Computed values

Calculations on Ba3O5V [I4/mcm, no. 140] with r²SCAN+DMFT on the frontier bands at 600 K yield an instantaneous local magnetic moment along one axis from DMFT on the frontier bands of 1 μB.